DFT results

formula & symmetry & system & theory & median MFP of heat-carrying phonons [nm] & thermal-conductivity-weighted median phonon group velocity [km s⁻¹] & thermal-conductivity-weighted median phonon lifetime [ps] \\
\hline
Ruddlesden-Popper Sr$_3$Fe$_2$O$_6$ & I4/mmm & at a temperature of 600 K & r2SCAN+U & 8.7 & 3.3 & 2.5 \\
magnesium tetraboride & Pnma & at a temperature of 300 K & r2SCAN meta-GGA & 26 & 6.4 & 4.5 \\
BaSi$_2$P$_2$ & P4$_2$mc & at a temperature of 600 K & r2SCAN meta-GGA & 44 & 3.0 & 15 \\
MnVF$_4$ & Cmmm & at a temperature of 300 K & r2SCAN+U & 17 & 2.9 & 5.4 \\
AgInSnSe$_4$ & I$\bar{4}$ & at a temperature of 300 K & r2SCAN+rVV10 & 65 & 1.6 & 34 \\
titanium(IV) iodate & P$\bar{1}$ & at a temperature of 300 K & r2SCAN+rVV10 & 4.6 & 2.3 & 2.2 \\
hexagonal pentatitanium trisilicide & - & at a temperature of 600 K & r2SCAN meta-GGA & 22 & 4.0 & 5.5 \\
jacobsite (manganese ferrite) & - & at a temperature of 300 K & r2SCAN+U & 120 & 3.6 & 30 \\
Sr$_2$CaSe$_3$ & P$\bar{3}$m1 & at a temperature of 600 K & r2SCAN+rVV10 & 14 & 2.1 & 6.4 \\
BaMg$_2$Bi$_2$ & P$\bar{3}$m1 & at a temperature of 600 K & r2SCAN+rVV10 & 19 & 1.5 & 14 \\
Cr$_2$ReO$_6$ & P4$_2$/mnm & at a temperature of 300 K & r2SCAN+U & 160 & 3.9 & 41 \\
Ca$_6$SnO$_8$ & Fm$\bar{3}$m & at a temperature of 600 K & r2SCAN meta-GGA & 25 & 4.0 & 5.5 \\